Computed values

Within r²SCAN+U, the (311) surface of ZnMnFe4O8 in F-43m (remark: may be polar) is found to have a surface energy per unit area of 1.42 J m-2. Within r²SCAN+rVV10, the (-111) facet of AlSi5B23 in P1 (remark: may be polar) is found to have a surface energy per unit area of 2.52 J m-2.